DFT (PBEsol) run on Si2C in P3m1 finished: conventional cell volume = 151.3 Å³, number of formula units Z = 4
r2SCAN meta-GGA run on MnLi2OSe in Imma finished: conventional cell volume = 263.4 Å³, number of formula units Z = 4
DFT-LDA run on WSnS4 in Cm finished: conventional cell volume (12 atoms) = 232.4 Å³, volume per atom = 19.37 Å³
r2SCAN meta-GGA run on YCoAl4 in Pmma finished: conventional cell volume (Z = 2) = 202.1 Å³
rVV10 run on Nb5Te2 in I4/mmm finished: conventional cell volume = 306.2 Å³, number of formula units Z = 2, volume per atom = 21.87 Å³
r2SCAN+rVV10 run on Bi2TeSe2 in Pnma finished: conventional cell volume (20 atoms) = 631.4 Å³
DFT (PBE) run on Ca2MnGeSi2 in Fddd finished: conventional cell volume (96 atoms) = 2064 Å³, volume per atom = 21.50 Å³
DFT (PBE) run on Co2Ta3B3 in Cmcm finished: conventional cell volume = 354.9 Å³, number of formula units Z = 4, volume per atom = 11.09 Å³
r2SCAN+rVV10 run on PdCl2 in Cccm finished: conventional cell volume (Z = 12) = 790.6 Å³
r2SCAN+rVV10 run on Cr2ScB6 in P6/mmm finished: conventional cell volume = 151.9 Å³, number of atoms in the cell = 18, volume per atom = 8.437 Å³
HSE06 hybrid DFT run on Zr2AgIn in Pmmm finished: conventional cell volume = 83.62 Å³, number of atoms in the cell = 4, volume per atom = 20.91 Å³
r2SCAN+rVV10 run on Pb2SrS3 in C2/m finished: conventional cell volume (24 atoms) = 639.8 Å³